Simulation summary

Compound	Symmetry	Functional	V/N [Å^3/atom]
Tl3HSe2O8	C2/m	r2SCAN	16.8